Calculated properties

Formula & Space group & System & Functional & Remark & Result \\
\hline
ZnFeO2 & Pca21 & - & r²SCAN+U & - & magnetic moment 0.00 μB/atom \\
RbAlAs2S5 & P1 & - & r2SCAN & - & G 9 GPa; tensile modulus 23 GPa \\
Sr2Co2P2N & C2/m & - & r2SCAN & - & C46 6.2 GPa \\
K4N2Br3 & C2/c & - & HSE06 & - & maximum magnitude of the atomic-sphere moment μ(N) 0.15 μB \\
ZnCrF5 & C2/c & (13-2) surface & r²SCAN+U & - & surface energy per unit area 0.71 J m-2 \\
Ra2LuO3Cl & P4/nmm & - & HSE06 & - & calculated smallest valence-to-conduction band separation at the same k-point 4.89 eV; calculated band-gap energy (incl. SOC) 4.82 eV; calculated smallest same-k valence-to-conduction gap with SOC 4.82 eV \\
skutterudite NdOs4Sb12 & - & 121Sb Mössbauer spectrum & r2SCAN & - & Sb IS vs. InSb 0.05 mm/s; Sb quadrupole coupling constant 8.85 mm/s; electric field gradient Vzz at Sb -20.2 ×10²¹ V/m²; quadrupole asymmetry parameter for antimony 0.47 \\
Gd2CoAl4Ge2 & I4/mmm & - & r2SCAN & - & Gd 5d partial density of states at the Fermi level per eV per Gd atom 0.45; Gd 4f partial density of states at the Fermi level per eV per Gd atom 0.022; Co 3d partial density of states at the Fermi level per eV per Co atom 0.29; Al 3p partial density of states at the Fermi level per eV per Al atom 0.093; Ge 4s partial density of states at the Fermi level per eV per Ge atom 0.005; Ge 4p partial density of states at the Fermi level per eV per Ge atom 0.12 \\
VMo2N3 & R32 & - & vdW-DF-cx & doubtful: it includes the strain energy of another functional's geometry & formation energy -1.10 eV per atom \\
KNaSmNbO5 & P4/nmm & - & r2SCAN & - & average self-force constant of K 32 N/m; average self-force constant of Na 82 N/m; average self-force constant of Sm 188 N/m; average self-force constant of Nb 643 N/m; average self-force constant of O 196 N/m \\
LiZnVO4 & Imma & - & HSE06 & - & calculated smallest valence-to-conduction band separation at the same k-point 4.30 eV; calculated band-gap energy (incl. SOC) 4.26 eV \\
Cu3Au2Ga & Cmmm & - & r2SCAN & - & D(EF) 0.29 per eV per atom \\
La2Ga2BrCl & P3m1 & - & HSE06 & - & calculated smallest valence-to-conduction band separation at the same k-point 1.11 eV; calculated band-gap energy (incl. SOC) 0.06 eV; calculated smallest same-k valence-to-conduction gap with SOC 1.10 eV \\
LiEuAs2O7 & P1 & - & HSE06 & - & calculated smallest valence-to-conduction band separation at the same k-point 3.88 eV \\
Pd2GaAl8 & C2/m & - & r2SCAN & - & bulk resistivity times mean free path along the axis where the product is largest 23.4 ×10⁻¹⁶ Ω m² \\
a-ZrO2 with a crystalline Ni3Mo overlayer, with 4.5 interfacial O atoms per nm² & - & - & r2SCAN & a learned potential made the glass; this method failed its lab check & EWF 4.512 eV \\
K2Tl2MnCl6 & C2/m & - & r²SCAN+U+rVV10 shifted to the HSE06 gap & - & refractive index n at 7° from [100] (λ = 589 nm) 1.81; b-axis refractive index at 589 nm 1.83; refractive index at 589 nm nearly normal to the ab plane 1.86 \\
kesterite Ag2ZnGeS4 & - & - & r²SCAN + SOC & - & undoped electrical conductivity over relaxation time along the a axis at 900 K 0.0012 ×10¹⁸ per Ω m s; intrinsic σ/τ along c at 900 K 0.0012 ×10¹⁸ per Ω m s \\
Ba3ZnFe2O9 & P-3m1 & - & r2SCAN & - & Curie point 92 K; TMF 145 K; θCW 145 K; magnon bandwidth 58 meV \\
IrIn6Sb2 & P-62m & - & r²SCAN+rVV10 & - & CIELAB lightness L* 85; CIE 1976 a* coordinate 0.00; CIELAB b* 3; C* 3 \\
Co4Be17Al3 & I-42m & spin-orbit: if heavy & r2SCAN & - & 300 K resistivity of 8-nm-wide square nanowires from r2SCAN, corrected for spin-orbit interaction where applicable 49.7 micro-ohm cm \\
Ti3Si & I-4 & - & r2SCAN & - & D(EF) 0.90 per eV per atom \\
Ba2Ca2BiAsO & I4mm & - & HSE06 + SOC & - & thermopower of the undoped material at 300 K assuming DOS-proportional scattering -233 uV/K; thermopower of the undoped material at 600 K assuming DOS-proportional scattering -136 uV/K; thermopower of the undoped material at 900 K assuming DOS-proportional scattering -84 uV/K \\
Rb2O(110) deposited on Ca3SnO(110) & - & - & r²SCAN+rVV10 & - & work of separation 1.13 J m-2; minimum interfacial distance 2.19 Å; interface dipole -1.85 eV \\